{"formula": "SiC", "sg": "P63mc", "case": "Al migration by the vacancy mechanism, 4H, on Si's site, paired with a vacancy of Si, charge -2, unpaired electrons: 3", "xc": "DFT (r2SCAN)", "remark": "The lowest form has the vacancy as far from the guest as the definition allows, so they may repel, and be kept together only by the definition; If the spin changes on the way, to 1 unpaired electrons, the barrier in r2SCAN could be as low as 3.64 eV; If the spin changes on the way, to 1 unpaired electrons, the barrier in HSE06 could be as low as 3.69 eV", "migration energy in the (0 0 1) plane [eV]": 3.78, "energy of the highest-lying transition state in which the impurity atom moves [eV]": 2.80, "3D migration energy E_m (upper bound) [eV]": 4.60}
{"formula": "θ-alumina", "case": "nitrogen interstitial migration, singly negative", "xc": "RPA+ on HSE06's orbitals", "remark": "this method missed its lab check", "[0 1 0] migration barrier [eV]": 0.95}
{"formula": "orthorhombic MnLaSi₂", "sg": "Cmcm", "case": "V(Si) migration, path: the easiest", "xc": "r²SCAN on a learned potential's paths", "activation energy for migration [eV]": 1.00}
{"formula": "rhombohedral lithium tantalate", "case": "chlorine interstitial migration, singly positive", "xc": "RPA+ on r²SCAN's orbitals", "remark": "this method missed its lab check", "E_m (3D) [eV]": 1.03}
{"formula": "β-gallium oxide", "case": "diffusion of gallium-site tin via gallium vacancies, doubly negative", "xc": "hybrid DFT (HSE06)", "remark": "r2SCAN's barrier changed by -0.33 eV from the smaller supercell to the larger, so it may not be converged in the cell's size; r2SCAN's value in the smaller cell, where this and the later corrections are taken, differs from the larger cell's by 0.33 eV; this method missed its lab check", "[0 1 0] migration barrier [eV]": 2.91}
{"formula": "bixbyite indium oxide", "case": "potassium interstitial migration, singly positive", "xc": "hybrid DFT (HSE06)", "remark": "this method missed its lab check", "E_m (3D) [eV]": 1.90}
{"formula": "ZnO", "sg": "P63mc", "case": "N migration by the vacancy mechanism, wurtzite, on O's site, paired with a vacancy of O, charge +1", "xc": "hybrid DFT (HSE06)", "migration energy in the (0 0 1) plane [eV]": 1.58, "energy of the highest-lying transition state in which the impurity atom moves [eV]": 1.18}
{"formula": "aluminum nitride", "case": "diffusion of nitrogen-site carbon via nitrogen vacancies, doubly positive", "xc": "DFT (r2SCAN)", "remark": "this method missed its lab check", "diffusion barrier in the (0 0 1) plane [eV]": 3.42}
{"formula": "magnesium oxide", "case": "fluorine interstitial migration, singly negative", "xc": "hybrid DFT (HSE06)", "E_m (3D) [eV]": 0.80}
{"formula": "aluminum arsenide", "case": "phosphorus interstitial migration, singly positive", "xc": "hybrid DFT (HSE06)", "E_m (3D) [eV]": 0.79}